1. orthorhombic AlSbSe3 in Cmc21: r2SCAN and r2SCAN+rVV10 εs 21
2. monoclinic BaS3 in C2/m: DFT (LDA) formation energy per atom -1.3 eV atom⁻¹
3. rhombohedral RbAgBr2 in R-3m: DFT (LDA) softest optical mode frequency at q = 0 (negative if unstable) 65.61 cm⁻¹, average high-frequency dielectric constant 4.084, orientationally averaged refractive index in the long-wavelength limit 2.021, optical birefringence (extraordinary minus ordinary) -0.123
4. CoP2 in P21/c: DFT-r2SCAN maximum polar LO phonon wavenumber 490 cm⁻¹
5. monoclinic Cs2HfMo3O12 in C2/c: DFT-r2SCAN elastic modulus c44 23.0 GPa, elastic modulus c55 12.1 GPa, elastic modulus c66 7.1 GPa, elastic modulus c15 0.3 GPa, elastic modulus c25 -3.2 GPa, elastic modulus c35 -6.0 GPa
6. Sr2Pt3AuIn4 in P-4m2: DFT-r2SCAN R at λ = 450 nm 54 %, R at λ = 550 nm 66 %, R at λ = 633 nm 69 %, R at λ = 650 nm 69 %
7. MoPd2Zn in P4/mmm: DFT-r2SCAN elastic modulus c11 358 GPa, elastic modulus c12 84.6 GPa, elastic modulus c13 152 GPa, elastic modulus c33 279 GPa, elastic modulus c44 117 GPa, elastic modulus c66 59.1 GPa
8. triclinic C9H14Br5Cu2N in P-1: r2SCAN+rVV10 mean atomic volume 13 Å3/atom
9. h-YMnO3 in P63cm: vdW-DF2 formation energy per atom -3.0 eV atom⁻¹
10. trigonal ZrTaSnS6 in P3m1: DFT-r2SCAN (remark: doubtful: it includes the strain energy of another functional's geometry) formation energy per atom -1.1 eV atom⁻¹
11. RhGaGe in Ima2: DFT-r2SCAN R at λ = 450 nm 48 %, R at λ = 550 nm 57 %, R at λ = 633 nm 62 %, R at λ = 650 nm 63 %
12. cubic LaScMgGa in F-43m: DFT-r2SCAN formation energy per atom -0.3 eV atom⁻¹
13. interface of In0.1875Ga0.8125N with In0.25Al0.75N on GaN(10−10): HSE06+SOC theoretical band gap Eg of In0.1875Ga0.8125N 2.484 eV, theoretical band gap Eg of In0.25Al0.75N 3.597 eV
14. cubic GaAl3Sb4 in P-43m: HSEsol, of the electrons alone, at long wavelengths refractive index anisotropy (Δn) 0.000, index of refraction (n) 3.288
15. trigonal In4Al2P3As3 in P3m1, neutral arsenic on the indium site (site 4 of 4), 48-atom cell: DSH theoretical largest eigenvalue gap in the neighborhood of the Fermi level 0.697 eV, theoretical E_LUMO − E_HOMO 0.697 eV
16. orthorhombic Mg2CuN in Cmcm: DFT-r2SCAN ε1 at 633 nm 2.4, ε2 at 633 nm 8.8
17. BiGaO3(001) with a MnIr(110) overlayer: r2SCAN+rVV10 with HSE06 band edges (remark: this method failed a lab check: a barrier's change between two metals on one substrate) n-type SBH 1.04 eV, p-type SBH 1.90 eV
18. marcasite-type CoSe2 (120) surface, terminated by half a layer of Co over 2 Se: DFT-r2SCAN surface energy γ 0.5 J m-2
19. tetragonal TiMnRhAl in I-4m2: DFT-r2SCAN energy above the convex hull 27 meV atom⁻¹, crystal binding energy relative to isolated atoms 4.90 eV atom⁻¹, crystallographic density Dx 6.74 g cm⁻³
20. FeSe2 in Pa-3: DFT-r2SCAN position of the strongest infrared absorption band 309 cm⁻¹, intensity of the strongest IR band 886 km/mol, sum of infrared (IR) band intensities 1065 km/mol, maximum polar LO phonon wavenumber 339 cm⁻¹
21. orthorhombic PbCdO3 in Pnma: DFT-HSE06 theoretical minimum direct band gap 0.80 eV, theoretical band-gap energy (incl. SOC) 0.79 eV, theoretical minimum direct band gap with spin-orbit coupling 0.79 eV
22. P6/mmm ScB2(0001) on Fd-3m CoAl2O4(111): r2SCAN+rVV10 (remark: this method failed a lab check: work of separation) work of separation per unit area 2.38 J m-2
23. Ba5Cd2Sb4O2 in C2/m: HSE06+SOC intrinsic conductivity per relaxation time σ/τ at room temperature along the least conductive axis 0.00043 ×10¹⁸ per Ω m s, intrinsic conductivity per relaxation time σ/τ at 600 K along the least conductive axis 0.042 ×10¹⁸ per Ω m s, intrinsic conductivity per relaxation time σ/τ at 900 K along the least conductive axis 0.20 ×10¹⁸ per Ω m s
24. monoclinic Li7CuHf4O12 in P2: DFT-r2SCAN net magnetic moment μ 0.0 Bohr magnetons per atom
25. triclinic C24H22Cl2N4O6 in P-1: r2SCAN+rVV10 ΔE(VB1–VB2) 0.71 eV
26. Hf2Ga3 in Cmcm, +1.5% uniaxial strain along [010]: DFT-r2SCAN density of electronic states g(E) within roughly 0.2 eV on either side of the Fermi level 0.310 states/eV per atom
27. orthorhombic Ca2Ir2B in Immm: DFT-r2SCAN calcium electric field gradient (Vzz) -5.02 ×10²¹ V/m², EFG asymmetry (Ca) 0.43, magnitude of e²qQ/h at the Ca site 4.95 MHz, max. NQR freq. (Ca) 1.04 MHz, boron electric field gradient (Vzz) 2.09 ×10²¹ V/m²
28. triclinic BaC2O4 (012) surface in P-1, terminated by 2 O over O: DFT-r2SCAN height of occupied surface states above the valence-band maximum (VBM) 0.32 eV, scalar surface stress ½ Tr f (positive if tensile) 0.7 N/m
29. hexagonal Ba5Bi3 (0001) surface in P63/mcm: DFT-r2SCAN (remark: on (0001), nearest to Ba) r2SCAN dissociative adsorption energy of CH4 (adjacent fragments) -0.85 eV
30. CuPt-ordered Ga2AsP in R3m, missing arsenic atom: r2SCAN with HSE06 band edges (remark: further charges may be stable) (−2/−3) level relative to the valence band maximum 1.75 eV, (−2/−3) level's depth below the conduction band minimum 0.11 eV
31. Ge, N_i migration, singly negative: DFT-r2SCAN (remark: At the lowest form or the saddle a carrier is only weakly bound, and spreads over much of the supercell) 3D migration energy barrier Em 0.64 eV
32. InGa3SbAs3 in P1, on the lattice of InAl3SbAs3: DFT-r2SCAN theoretical band gap Eg 0.2 eV